Computed values

## F₆SiSr (space group #166)
r2SCAN results
gap slope with pressure: 96.5 meV/GPa
computed gap slope with log volume: -6.82 eV
computed least direct gap slope with log volume: -6.82 eV
hydrostatic bulk modulus: 70.6 GPa

## Te (space group #148)
r2SCAN+rVV10 results
gap slope with pressure: -221 meV/GPa
computed gap slope with log volume: 4.14 eV
computed least direct gap slope with log volume: 3.75 eV
hydrostatic bulk modulus: 18.8 GPa
measured: Te (P3121): pressure slope of the gap = -201 meV/GPa (direct, from exponential fit to pressure dependence, photoconductivity); Te (hexagonal, P3121): bulk modulus = 23.02 GPa

## O₁₃P₄Y₂ (space group #20)
r2SCAN results
gap slope with pressure: 54.3 meV/GPa
computed gap slope with log volume: -4.10 eV
computed least direct gap slope with log volume: -4.10 eV
hydrostatic bulk modulus: 75.5 GPa

## C₁₀H₇BrClNO (space group #2)
r2SCAN+rVV10 results
gap slope with pressure: -90.6 meV/GPa
computed gap slope with log volume: 1.04 eV
computed least direct gap slope with log volume: 0.05 eV
hydrostatic bulk modulus: 11.5 GPa

## As₂Ba₃S₈ (space group #164)
r2SCAN+rVV10 results
gap slope with pressure: -56.4 meV/GPa
computed gap slope with log volume: 2.14 eV
computed least direct gap slope with log volume: 2.13 eV
hydrostatic bulk modulus: 38.0 GPa

## Co₂F₁₆Sr₅ (space group #68)
r2SCAN+U results
gap slope with pressure: -4.1 meV/GPa
computed gap slope with log volume: 0.25 eV
computed least direct gap slope with log volume: 0.26 eV
log moment slope with log volume: 0.00
hydrostatic bulk modulus: 59.7 GPa

## Ba₃GdInS₆ (space group #167)
r2SCAN+rVV10 results
gap slope with pressure: 56.0 meV/GPa
computed gap slope with log volume: -3.04 eV
log moment slope with log volume: 0.01
hydrostatic bulk modulus: 54.3 GPa

## Mg₃Nb₂O₈ (space group #12)
r2SCAN results
gap slope with pressure: -11.3 meV/GPa
computed gap slope with log volume: 1.30 eV
computed least direct gap slope with log volume: 0.16 eV
hydrostatic bulk modulus: 115 GPa

## Ag₂BaS₂Se₂Sn (space group #5)
r2SCAN+rVV10 results
gap slope with pressure: -60.1 meV/GPa
computed gap slope with log volume: 2.24 eV
hydrostatic bulk modulus: 37.3 GPa

## LiO₄Rb₂V (space group #36)
r2SCAN results
gap slope with pressure: 15.7 meV/GPa
computed gap slope with log volume: -0.59 eV
computed least direct gap slope with log volume: -0.60 eV
hydrostatic bulk modulus: 37.6 GPa

## pyrochlore Nd₂O₇Ru₂
r2SCAN results
remark: 4f levels left out; 4f moments left out
gap slope with pressure: -2.8 meV/GPa
computed gap slope with log volume: 0.56 eV
computed least direct gap slope with log volume: 0.10 eV
log moment slope with log volume: 0.49
hydrostatic bulk modulus: 201 GPa

## 9R perovskite BaO₃Si
r2SCAN results
gap slope with pressure: 82.1 meV/GPa
computed gap slope with log volume: -12.2 eV
computed least direct gap slope with log volume: -12.3 eV
hydrostatic bulk modulus: 148 GPa

## MgSe₃Zr (space group #11)
r2SCAN+rVV10 results
gap slope with pressure: -53.9 meV/GPa
computed gap slope with log volume: 2.59 eV
computed least direct gap slope with log volume: 2.59 eV
hydrostatic bulk modulus: 48.0 GPa

## Ca₂FP (space group #59)
r2SCAN results
gap slope with pressure: -32.5 meV/GPa
computed gap slope with log volume: 1.93 eV
computed least direct gap slope with log volume: 1.87 eV
hydrostatic bulk modulus: 59.3 GPa

## Gd₃O₇Sb (space group #63)
r2SCAN results
gap slope with pressure: 27.3 meV/GPa
computed gap slope with log volume: -4.48 eV
computed least direct gap slope with log volume: -4.11 eV
log moment slope with log volume: 0.02
hydrostatic bulk modulus: 164 GPa

## CaLa2S4 (space group I-42d)
r2SCAN results
gap slope with pressure: -42.0 meV/GPa
computed gap slope with log volume: 2.81 eV
computed least direct gap slope with log volume: 1.77 eV
hydrostatic bulk modulus: 67.0 GPa

## F₈PdZn₂ (space group #12)
r2SCAN results
gap slope with pressure: 22.1 meV/GPa
computed gap slope with log volume: -1.77 eV
computed least direct gap slope with log volume: -2.08 eV
hydrostatic bulk modulus: 80.3 GPa

## MgO₆RuTa (space group #102)
r2SCAN results
gap slope with pressure: -5.8 meV/GPa
computed gap slope with log volume: 1.13 eV
computed least direct gap slope with log volume: 0.57 eV
log moment slope with log volume: 0.09
hydrostatic bulk modulus: 195 GPa

## B₃O₉Sr₃V (space group #148)
r2SCAN+U results
gap slope with pressure: -0.4 meV/GPa
computed gap slope with log volume: 0.04 eV
computed least direct gap slope with log volume: -0.04 eV
log moment slope with log volume: 0.04
hydrostatic bulk modulus: 97.0 GPa

## Ga₃LaO₇Sr (space group #35)
r2SCAN results
gap slope with pressure: 20.9 meV/GPa
computed gap slope with log volume: -2.24 eV
computed least direct gap slope with log volume: -2.24 eV
hydrostatic bulk modulus: 107 GPa

## CaMgPSbSr (space group #36)
r2SCAN+rVV10 results
gap slope with pressure: -29.7 meV/GPa
computed gap slope with log volume: 1.28 eV
computed least direct gap slope with log volume: 0.92 eV
hydrostatic bulk modulus: 43.2 GPa

## wittichenite BiCu₃S₃
r2SCAN results
gap slope with pressure: -33.7 meV/GPa
computed gap slope with log volume: 1.28 eV
computed least direct gap slope with log volume: 0.24 eV
hydrostatic bulk modulus: 37.8 GPa

## FOSb (space group #62)
r2SCAN+rVV10 results
gap slope with pressure: -16.7 meV/GPa
computed gap slope with log volume: 0.48 eV
computed least direct gap slope with log volume: 0.48 eV
hydrostatic bulk modulus: 28.9 GPa

## AgCr₅S₈ (space group #11)
r2SCAN results
gap slope with pressure: -14.4 meV/GPa
computed gap slope with log volume: 0.90 eV
computed least direct gap slope with log volume: 0.59 eV
log moment slope with log volume: 0.33
hydrostatic bulk modulus: 62.8 GPa